DFT results

monoclinic BaSe₂ (C2/c), positive charge carriers (holes)
functional: r2SCAN+SOC
remark: The undoped crystal's own electrons and holes change the coefficient by 10 μV/K or more up to 10¹⁹ per cm³ at 900 K, and the second set's often at heavier doping and lower temperature too. Those values, of which some even have their sign reversed, hang on the gap, and on giving electrons and holes the same relaxation time. r2SCAN usually makes a gap too narrow. HSE06 gives these bands a gap of 1.58 eV
peak τ-scaled power factor σS²/τ at 900 K: 34 ×10¹⁰ W/(m K² s)

D024 ZrPd₃
functional: r²SCAN
density of states at the Fermi energy: 0.19 per eV per atom